Formula & Symmetry & Theory & Remark & Result \\
\hline
CaB2F8 & P-3m1 & rev-vdW-DF2 & doubtful & unit cell volume 136.4 Å³; number of formula units Z 1 \\
La2YScO6 & Pm & DFT-PBE & - & unit cell volume (Z = 1) 168.8 Å³ \\
Th5AsS4 & Immm & DFT-r2SCAN & - & unit cell volume 483.8 Å³; number of atoms in the cell 20; volume per atom 24.19 Å³ \\
CoPt2Ge4 & C2/m & r²SCAN+rVV10 & - & unit cell volume (Z = 2) 221.0 Å³ \\
Ta5W2 & C2/m & DFT-HSE06 & - & unit cell volume (Z = 2) 243.1 Å³ \\
AlInSb2 & P-4m2 & MACE-MPA-0 (machine-learned potential) & - & unit cell volume 131.3 Å³; number of atoms in the cell 4; volume per atom 32.82 Å³ \\
Ir2Pt & Cmcm & DFT-r2SCAN & - & unit cell volume 174.6 Å³; number of atoms in the cell 12 \\
MnCoP2 & Pmc21 & DFT-r2SCAN & - & unit cell volume 93.44 Å³; number of atoms in the cell 8; volume per atom 11.68 Å³ \\
KCaP & P-62m & DFT-PBEsol & - & unit cell volume 244.2 Å³; number of atoms in the cell 9 \\
Ir8Ni & I4/mmm & GFN1-xTB (tight binding) & - & unit cell volume (Z = 2) 272.7 Å³ \\
(NH4)2TcCl6 & Fm-3m & r²SCAN+rVV10 & - & unit cell volume 931.6 Å³; number of atoms in the cell 68 \\
Ti5ZnB3N2 & Cmcm & DFT-r2SCAN & - & unit cell volume 458.5 Å³; number of atoms in the cell 44 \\
NaLa2TaO6 & P21/c & MACE-MPA-0+D3(BJ) (machine-learned potential) & - & unit cell volume (20 atoms) 278.0 Å³; volume per atom 13.90 Å³ \\
HfPb4Ge5 & I-4 & DFT-PBEsol & - & unit cell volume 617.0 Å³; number of atoms in the cell 20 \\
Hf2FeIn & P4/mmm & DFT-PBEsol & - & unit cell volume 72.18 Å³; number of atoms in the cell 4 \\
La2BiAlO6 & P4/mmm & PET-OMat-S (machine-learned potential) & - & unit cell volume 144.9 Å³; number of formula units Z 1 \\